Computed values

Calculations on a substitutional Na impurity at the Ca site (NaCa) in LiCaYBr6 (P-31c) (Δμ at the growth limit of lowest defect ΔHf) with r2SCAN+rVV10 with HSE06 band edges (remark: further charges may be stable) yield a formation energy with Fermi level at valence band top (charge +1) of 2.15 eV, a formation energy with Fermi level at valence band top (charge 0) of 1.51 eV and a formation energy with Fermi level at valence band top (charge -1) of 2.60 eV.

Calculations on an O vacancy (VO) in Sr4Bi2O (I4/mmm) (Δμ at the growth limit of lowest defect ΔHf) with r2SCAN+rVV10 with HSE06 band edges (remark: further charges may be stable; By its imaginary polar vibration the perfect crystal would distort at 0 K, and these numbers are for the undistorted form) yield a formation energy with Fermi level at valence band top (charge +2) of -0.61 eV, a formation energy with Fermi level at valence band top (charge +1) of -0.81 eV and a formation energy with Fermi level at valence band top (charge 0) of 0.31 eV.

Calculations on an Al vacancy (VAl) in ZnAlPSe (R3m) (Δμ at the growth limit of lowest defect ΔHf) with r2SCAN with HSE06 band edges (remark: further charges may be stable) yield a formation energy with Fermi level at valence band top (charge +3) of 1.61 eV, a formation energy with Fermi level at valence band top (charge +2) of 2.09 eV, a formation energy with Fermi level at valence band top (charge +1) of 3.04 eV, a formation energy with Fermi level at valence band top (charge 0) of 4.49 eV, a formation energy with Fermi level at valence band top (charge -1) of 4.91 eV and a formation energy with Fermi level at valence band top (charge -2) of 6.29 eV.

With r2SCAN with HSE06 band edges, we obtain for Mn on Sc's site in zircon-type ScPO4 (I41/amd) (in the growth that favours it most) a formation energy with Fermi level at valence band top (charge -1) of 3.31 eV.

Calculations on antisite S on the Te sublattice (STe) in BiInTeS2 (P2_1/m) (Δμ at the growth limit of lowest defect ΔHf) with r2SCAN+rVV10 with HSE06 band edges (remark: further charges may be stable) yield a formation energy with Fermi level at valence band top (charge +2) of -0.60 eV and a formation energy with Fermi level at valence band top (charge 0) of 0.18 eV.

With r2SCAN with HSE06 band edges, we obtain for the Ti self-interstitial (Ti(i)) in SrTiN2 (P4/nmm) (Δμ at the growth limit of lowest defect ΔHf) (remark: further charges may be stable) a formation energy with Fermi level at valence band top (charge +1) of 2.44 eV and a formation energy with Fermi level at valence band top (charge 0) of 4.39 eV.

With r2SCAN with HSE06 band edges, we obtain for interstitial H in BaSi2O5 (Pnma) (in the growth that favours it most) a formation energy with Fermi level at valence band top (charge +1) of -2.25 eV, a formation energy with Fermi level at valence band top (charge 0) of 3.08 eV and a formation energy with Fermi level at valence band top (charge -1) of 6.54 eV.

With r2SCAN with HSE06 band edges, we obtain for antisite O on the Cl sublattice (OCl) in Ca(OH)Cl (P6_3mc) (Δμ at the growth limit of lowest defect ΔHf) a formation energy with Fermi level at valence band top (charge 0) of 1.75 eV and a formation energy with Fermi level at valence band top (charge -1) of 4.09 eV.

Calculations on antisite Cu on the vanadium sublattice (Cu(V)) in RbCu2VS4 (Ama2) (Δμ at the growth limit of lowest defect ΔHf) with r2SCAN with HSE06 band edges yield a formation energy with Fermi level at valence band top (charge -2) of 4.07 eV, a formation energy with Fermi level at valence band top (charge -3) of 6.41 eV and a formation energy with Fermi level at valence band top (charge -4) of 9.11 eV.

With r2SCAN with HSE06 band edges, we obtain for a substitutional Li impurity at the Ca site (LiCa) in CaFe2O4-type CaCo2O4 (Δμ at the growth limit of lowest defect ΔHf) a formation energy with Fermi level at valence band top (charge -1) of 2.51 eV.

With r2SCAN+rVV10 with HSE06 band edges, we obtain for a substitutional Li impurity at the Hg site (LiHg) in Ag2HgGeTe2S2 (C2) (Δμ at the growth limit of lowest defect ΔHf) a formation energy with Fermi level at valence band top (charge 0) of 0.89 eV and a formation energy with Fermi level at valence band top (charge -1) of 0.93 eV.

Calculations on Mg on Sc's site in Sc4C3 (I-43d) (in the growth that favours it most) with r2SCAN with HSE06 band edges yield a formation energy with Fermi level at valence band top (charge 0) of 1.02 eV and a formation energy with Fermi level at valence band top (charge -1) of 1.02 eV.

Calculations on Sm on Y's site in Y5ScN6 (C2/m) (site 2a at 0 0 0, in the growth that favours it most) with r2SCAN with HSE06 band edges yield a formation energy with Fermi level at valence band top (charge 0) of 0.24 eV.

With r2SCAN with HSE06 band edges, we obtain for a substitutional Si impurity at the B site (SiB) in Ag2GaBSe4 (I-4) (Δμ at the growth limit of lowest defect ΔHf) (remark: further charges may be stable) a formation energy with Fermi level at valence band top (charge +1) of 0.05 eV and a formation energy with Fermi level at valence band top (charge -1) of 3.75 eV.

With r2SCAN+rVV10 with HSE06 band edges, we obtain for Sb vacancy in La3SbS6 (Cmc21) (in the growth that favours it most) a formation energy with Fermi level at valence band top (charge +1) of 1.84 eV and a formation energy with Fermi level at valence band top (charge -1) of 2.51 eV.

With r2SCAN+rVV10 with HSE06 band edges, we obtain for a Se vacancy (VSe) in AgCd2GaSe4 (I-42m) (Δμ at the growth limit of lowest defect ΔHf) a formation energy with Fermi level at valence band top (charge +2) of 1.09 eV, a formation energy with Fermi level at valence band top (charge 0) of 2.17 eV, a formation energy with Fermi level at valence band top (charge -1) of 3.67 eV and a formation energy with Fermi level at valence band top (charge -2) of 5.50 eV.

Calculations on a Se vacancy (VSe) in AgHg2InSe4 (Cm) (Wyckoff 2a (0.82, 0, 0.81), at the chemical potential limit that most favors the defect) with r2SCAN+rVV10 with HSE06 band edges yield a formation energy with Fermi level at valence band top (charge +2) of 0.60 eV, a formation energy with Fermi level at valence band top (charge 0) of 0.43 eV and a formation energy with Fermi level at valence band top (charge -1) of 1.27 eV.

With r2SCAN+rVV10 with HSE06 band edges, we obtain for an As vacancy (VAs) in BiAsSe3 (P2_1/m) (Δμ at the growth limit of lowest defect ΔHf) (remark: By its imaginary polar vibration the perfect crystal would distort at 0 K, and these numbers are for the undistorted form) a formation energy with Fermi level at valence band top (charge +1) of 0.10 eV, a formation energy with Fermi level at valence band top (charge -1) of 0.77 eV and a formation energy with Fermi level at valence band top (charge -3) of 1.07 eV.

Calculations on Li on Ca's site in Ca2Sn (Pnma) (site 4c at 0.16 0.25 0.57, in the growth that favours it most) with r2SCAN with HSE06 band edges yield a formation energy with Fermi level at valence band top (charge 0) of 0.23 eV and a formation energy with Fermi level at valence band top (charge -1) of 0.24 eV.

Calculations on a substitutional Br impurity at the I site (BrI) in Nb3TeI7 (P3m1) (Wyckoff 3d, x = 0.83, y = 0.17, z = 0.74, chemical potentials from the competing phases the host would decompose into) with r2SCAN+rVV10 with HSE06 band edges yield a formation energy with Fermi level at valence band top (charge 0) of 0.02 eV.

Calculations on a substitutional O impurity at the S site (OS) in orpiment (As2S3) (Wyck. 4e, frac. coords 0.39 0.62 0.9, defect's lowest-energy growth limit) with r2SCAN+rVV10 with HSE06 band edges (remark: further charges may be stable) yield a formation energy with Fermi level at valence band top (charge +2) of 1.04 eV and a formation energy with Fermi level at valence band top (charge 0) of 0.23 eV.

With r2SCAN+rVV10 with HSE06 band edges, we obtain for H at an interstitial site (H(i)) in GaAlSb2 (P-4m2) (Δμ at the growth limit of lowest defect ΔHf) a formation energy with Fermi level at valence band top (charge +1) of 1.51 eV, a formation energy with Fermi level at valence band top (charge 0) of 2.27 eV and a formation energy with Fermi level at valence band top (charge -1) of 2.34 eV.

With r2SCAN+rVV10 with HSE06 band edges, we obtain for H at an interstitial site (H(i)) in InGaAs2 (I-42d) (Δμ at the growth limit of lowest defect ΔHf) (remark: further charges may be stable) a formation energy with Fermi level at valence band top (charge +1) of 1.31 eV and a formation energy with Fermi level at valence band top (charge -1) of 2.90 eV.

With r2SCAN with HSE06 band edges, we obtain for antisite Sn on the Zn sublattice (SnZn) in BaZn3Sn4O12 (Im-3) (Δμ at the growth limit of lowest defect ΔHf) (remark: further charges may be stable) a formation energy with Fermi level at valence band top (charge +2) of -5.26 eV and a formation energy with Fermi level at valence band top (charge +1) of -2.34 eV.

With r2SCAN+rVV10 with HSE06 band edges, we obtain for Cs vacancy in CsCuS4 (P212121) (in the growth that favours it most) (remark: further charges may be stable) a formation energy with Fermi level at valence band top (charge 0) of 1.68 eV and a formation energy with Fermi level at valence band top (charge -1) of 1.93 eV.

Calculations on Cu at an interstitial site (Cu(i)) in Pd(IO3)2 (Pbca) (reservoirs: phases into which the host would decompose) with r2SCAN+rVV10 with HSE06 band edges yield a formation energy with Fermi level at valence band top (charge +1) of 1.19 eV, a formation energy with Fermi level at valence band top (charge 0) of 3.18 eV and a formation energy with Fermi level at valence band top (charge -1) of 6.90 eV.

With r2SCAN with HSE06 band edges, we obtain for a substitutional Ni impurity at the Zn site (NiZn) in BaZn2Si2O7 (Cmcm) (Δμ at the growth limit of lowest defect ΔHf) a formation energy with Fermi level at valence band top (charge 0) of 0.56 eV, a formation energy with Fermi level at valence band top (charge -1) of 5.19 eV and a formation energy with Fermi level at valence band top (charge -2) of 10.74 eV.

With r2SCAN with HSE06 band edges, we obtain for a substitutional Al impurity at the Mg site (AlMg) in ilmenite-type MgSnO3 (Δμ at the growth limit of lowest defect ΔHf) (remark: further charges may be stable) a formation energy with Fermi level at valence band top (charge +1) of -2.56 eV and a formation energy with Fermi level at valence band top (charge 0) of 1.91 eV.

Calculations on a substitutional Li impurity at the Cd site (LiCd) in CdBeS2 (Pna2_1) (Δμ at the growth limit of lowest defect ΔHf) with r2SCAN with HSE06 band edges (remark: further charges may be stable) yield a formation energy with Fermi level at valence band top (charge +1) of 1.15 eV, a formation energy with Fermi level at valence band top (charge 0) of 1.13 eV and a formation energy with Fermi level at valence band top (charge -1) of 1.58 eV.

Calculations on Sr vacancy in SrCuAs (P63/mmc) (in the growth that favours it most) with r2SCAN with HSE06 band edges yield a formation energy with Fermi level at valence band top (charge 0) of 0.86 eV, a formation energy with Fermi level at valence band top (charge -1) of 0.87 eV and a formation energy with Fermi level at valence band top (charge -2) of 0.91 eV.

Calculations on a substitutional Al impurity at the Ge site (AlGe) in GeS2 (P4_2/nmc) (Δμ at the growth limit of lowest defect ΔHf) with r2SCAN+rVV10 with HSE06 band edges (remark: further charges may be stable) yield a formation energy with Fermi level at valence band top (charge 0) of 0.69 eV and a formation energy with Fermi level at valence band top (charge -1) of 1.48 eV.

Calculations on a substitutional La impurity at the Ca site (LaCa) in CaY2O4 (Cmcm) (Δμ at the growth limit of lowest defect ΔHf) with r2SCAN with HSE06 band edges (remark: further charges may be stable) yield a formation energy with Fermi level at valence band top (charge +1) of -4.75 eV.